Calculations on the (001) surface plane of tetragonal Ni9Mn2Nb in P4/mmm with r2SCAN meta-GGA yield a surface energy of 2.34 J/m2.